Crystal, Space group, Functional, Remark, Formation energy [eV atom⁻¹]
BaNi3Zn2, P6/mmm, PBEsol, -, -0.14
AgZr7S14, P-3, r²SCAN+rVV10, -, -1.69
Li8Ge, I4/mmm, OFR2, -, -0.14
HfNb2TiO8, P2/m, PBEsol, doubtful, -2.99
Na3Cr(CO3)(PO4), P21/m, r²SCAN+U, -, -2.20
Pb3(AsO4)Br3, R3m, r²SCAN+rVV10, -, -1.29
ordered PbS0.5Se0.5, I41/amd, SCAN, -, -0.61
VPd5Zn4, P4/mmm, r²SCAN, -, -0.52
LiAgGa2Po4, I-4, HSE06+D3, -, -0.28
Ra3Hf2O7, I4/mmm, r²SCAN, -, -3.42
C38H34N6O2, P-1, r²SCAN+rVV10, -, -0.01
Cs3PaCl8, I-42m, r²SCAN+rVV10, -, -2.27